Computed values

Q: What does MACE-MPA-0 (machine-learned potential) give for ZnB2GeO6 [R-3]?
A: The cell volume V (hexagonal axes, 30 atoms) is 273.1 Å³.

Q: What does GGA-PBEsol give for Cu3Sc2Ca [P4/mmm]?
A: The cell volume V is 107.6 Å³ and the number of formula units Z is 1.

Task: estimate the r²SCAN+D3(BJ)-ATM result for Ga6NP5 [Pmm2].
Answer: cell volume V 220.5 Å³, number of formula units Z 1 and volume per atom 18.38 Å³

Q: What does rev-vdW-DF2 give for Pt2Te3 [R-3m]?
A: The cell volume V (hexagonal axes) is 726.0 Å³ and the number of atoms in the cell is 30.

Task: estimate the GGA-PBEsol result for MnP-type PdSi.
Answer: cell volume V 116.5 Å³ and number of formula units Z 4

Q: What does PET-OMat-S (machine-learned potential) give for Ni3ZrSi2 [P6/mmm]?
A: The cell volume V (Z = 1) is 78.72 Å³ and the volume per atom is 13.12 Å³.

Q: What does r2SCAN meta-GGA give for NaScS2 [R-3m]?
A: The cell volume V (hexagonal axes) is 241.2 Å³ and the number of formula units Z is 3.

Q: What does GGA-PBE give for CdI2-type MnI2?
A: The cell volume V is 115.9 Å³, the number of formula units Z is 1 and the volume per atom is 38.65 Å³.